DFT results

Task: estimate the r2SCAN result for Y3Mg3Ir2Cu (P-62m, no. 189).
Answer: shear elastic modulus 33.8 GPa, Young's modulus 89.7 GPa, ν 0.33, density ρ 7.05 g cm⁻³, bulk modulus 86.6 GPa and elastic anisotropy index Aᵁ 0.19

Task: estimate the r2SCAN result for BeB9O13(OH)3 (P1, no. 1).
Answer: shear elastic modulus 140 GPa and Young's modulus 321 GPa

Task: estimate the r2SCAN result for Bi(SeO3)Cl (P212121).
Answer: shear elastic modulus 17.9 GPa, Young's modulus 42.9 GPa, ν 0.20, density ρ 5.45 g cm⁻³, bulk modulus 20.9 GPa and elastic anisotropy index Aᵁ 2.1

Task: estimate the r2SCAN+rVV10 result for LaMg2Ni (Cmcm, no. 63).
Answer: shear elastic modulus 18 GPa and Young's modulus 50 GPa